DFT results

C7H5BrSe2 (space group P21)
functional: rVV10
unit cell volume (30 atoms): 421.4 Å³

BaGa<sub>3</sub>In (space group I4mm, No. 107)
functional: PBEsol
unit cell volume (Z = 2): 237.7 Å³
volume per atom: 23.77 Å³

Y2ReO5 (space group P4/n)
functional: r2SCAN
conventional cell volume (32 atoms): 405.4 Å³

simple cubic arsenic
functional: vdW-DF3-opt2
volume of the conventional unit cell: 20.25 Å³
number of atoms in the cell: 1
volume per atom: 20.25 Å³

SnSi3Ge3C (space group Cm)
functional: PBEsol
volume of the conventional unit cell: 309.9 Å³
number of formula units Z: 2
volume per atom: 19.37 Å³

Ba<sub>3</sub>Se<sub>7</sub>Th (space group Imm2, No. 44)
functional: B3LYP
volume of the unit cell: 742.5 Å³
number of formula units Z: 2

Mg2SiO4 (space group Fddd)
functional: r2SCAN+D3(BJ)-ATM
volume of the conventional unit cell: 577.8 Å³
number of atoms in the cell: 56

L10 FeNi (space group P4/mmm, No. 123)
functional: r2SCAN
conventional cell volume: 22.30 Å³
number of formula units Z: 1